K2PtC2 (potassium platinum carbide) in P-3m1
functional: PET-MAD-S 1.6 (machine-learned potential)
formation energy per atom: -0.2 eV per atom